Calculated properties

sodium metaborate (R-3c) by DFT (LDA) → unit-cell volume (hexagonal axes, 72 atoms) 730.8 Å³
TmPt3 (Pm-3m) by AM05 → volume of the unit cell (Z = 1) 65.08 Å³
CaYAgSSe2 (Cmcm) by PET-MAD-S 1.6+D3(BJ) (machine-learned potential) → unit cell volume 550.9 Å³, number of atoms in the cell 24, volume per atom 22.96 Å³
HfTi15N16 (Im-3m) by DFT (r2SCAN) → unit cell volume 617.0 Å³, number of formula units Z 2
Ra2Mg(BO3)2 (R-3m) by DFT (r2SCAN) → conventional cell volume (hexagonal axes, Z = 3) 436.3 Å³
Cs2ScAgF6 (Fm-3m) by hybrid DFT (HSE06) → conventional cell volume 746.7 Å³, number of formula units Z 4, volume per atom 18.67 Å³
Ti6GaAs2 (P-62m) by AM05 → conventional cell volume (9 atoms) 141.6 Å³
AgAuO2H2 (P1) by r2SCAN+rVV10 → unit cell volume (72 atoms) 831.6 Å³
Nb4SiC3 MAX phase by PET-OMAD-S (machine-learned potential) → unit cell volume 197.7 Å³, number of atoms in the cell 16
Li12Mg17 (I-43m) by DFT (r2SCAN) → unit cell volume 1198 Å³, number of atoms in the cell 58
cubic zinc(II) selenide by DFT (r2SCAN) → volume of the unit cell 181.8 Å³, number of atoms in the cell 8
Fe5Pt3 (Cmmm) by DFT-PBE → volume of the conventional unit cell 216.6 Å³, number of atoms in the cell 16
BaSrCuO2F2 (Cmcm) by hybrid DFT (HSE06) → volume of the unit cell (28 atoms) 438.3 Å³
SnReS4 (P2/m) by rev-vdW-DF2 → cell volume V 120.5 Å³, number of formula units Z 1
KPaV2O8 (P-3m1) by DFT (r2SCAN) → cell volume V 217.0 Å³, number of formula units Z 1, volume per atom 18.08 Å³
Sr4O2I3Br (Cm) by WC → unit cell volume 594.5 Å³, number of formula units Z 2
LuScS2 (P4/mmm) by rev-vdW-DF2 → unit cell volume (Z = 1) 73.16 Å³, volume per atom 18.29 Å³
Na6Ba3Zr26N39 (P1) by DFT (r2SCAN) → unit cell volume 1074 Å³, number of formula units Z 1, volume per atom 14.52 Å³
Fr2Sb3 (Fmmm) by DFT-PBEsol → volume of the unit cell 1946 Å³, number of atoms in the cell 40, volume per atom 48.66 Å³
MoRu3 (P63/mmc) by DFT (r2SCAN) → unit-cell volume 111.7 Å³, number of atoms in the cell 8
stannite copper manganese tin sulfide (I-42m) by DFT-PBE → unit cell volume (16 atoms) 331.1 Å³
RbAg2Cl3 (Immm) by SevenNet-l3i5 (machine-learned potential) → unit cell volume 335.1 Å³, number of formula units Z 2
Na2UO3 (C2/m) by CHGNet 0.3.0 (machine-learned potential) → unit-cell volume 348.2 Å³, number of atoms in the cell 24, volume per atom 14.51 Å³
Dy2Ni3Si5 (Ibam) by DFT (r2SCAN) → conventional cell volume 591.6 Å³, number of formula units Z 4
MnOs3 (P63/mmc) by DFT (r2SCAN) → cell volume V 108.6 Å³, number of formula units Z 2
Ga2Al2N3P (P3m1) by HSE12s → cell volume 101.1 Å³, number of atoms in the cell 8
dipotassium pentafluoroaluminate (P4/mmm) by DFT (r2SCAN) → cell volume (8 atoms) 128.2 Å³
MgSeO4 (Pmn21) by PET-OMat-S (machine-learned potential) → unit cell volume (12 atoms) 148.7 Å³
diiron phosphide (P-62m) by PET-OMat-S (machine-learned potential) → unit cell volume (Z = 3) 98.60 Å³
zirconium trisulphide (P21/m) by BLYP (remark: it relaxed far from the starting structure) → cell volume V (8 atoms) 283.6 Å³
Ba2PdH6 (Cmce) by PET-MAD-S 1.6 (machine-learned potential) → volume of the conventional unit cell (36 atoms) 508.8 Å³
ordered LaHg1.5Cd0.5 (P6/mmm) by DFT (r2SCAN) → unit cell volume (12 atoms) 319.9 Å³, volume per atom 26.66 Å³